With DFT-PBEsol, we obtain for orthorhombic BaAgSO (space group #47) (remark: doubtful: the cell and its end members may not have kept one structure) a mixing energy relative to BaAgO2 and BaAgS2 in the P4/mmm structure of 184.1 meV per atom.